Computed values

Task: estimate the r2SCAN+rVV10 result for NiZnAs [F-43m].
Answer: cell volume V (Z = 4) 174.8 Å³ and volume per atom 14.57 Å³

Task: estimate the HSE06 result for B-Ta2O5 [C2/c].
Answer: cell volume V 336.5 Å³, number of atoms in the cell 28 and volume per atom 12.02 Å³

Task: estimate the PBEsol result for CsAcTeSe [R3m].
Answer: cell volume V (hexagonal axes, 12 atoms) 489.6 Å³

Task: estimate the r²SCAN result for Zr3Nb2Pt [Cmmm].
Answer: cell volume V 234.5 Å³ and number of atoms in the cell 12

Q: What does r2SCAN+rVV10 give for SiZrCN [R3m]?
A: The cell volume V (hexagonal axes, 12 atoms) is 122.3 Å³ and the volume per atom is 10.20 Å³.

Task: estimate the PBEsol result for NdThGeP [I4_1md].
Answer: cell volume V 412.3 Å³ and number of atoms in the cell 16

Q: What does HSE06 give for Lu3TaO4N2 [P2_1/c]?
A: The cell volume V (20 atoms) is 251.4 Å³ and the volume per atom is 12.57 Å³.

Task: estimate the SOGGA result for RuPd5 [C2/m].
Answer: cell volume V 169.4 Å³ and number of atoms in the cell 12

Q: What does r²SCAN give for BaPrInTiO6 [Pc]?
A: The cell volume V (20 atoms) is 266.8 Å³.

Task: estimate the r²SCAN result for ThReSi3 [I4mm].
Answer: cell volume V 184.2 Å³ and number of formula units Z 2

Task: estimate the RPBE result for Mn7SiO12 [I41/acd].
Answer: cell volume V (160 atoms) 1754 Å³

Task: estimate the HSEsol result for RhAl5 [I4/mcm].
Answer: cell volume V 387.9 Å³ and number of atoms in the cell 24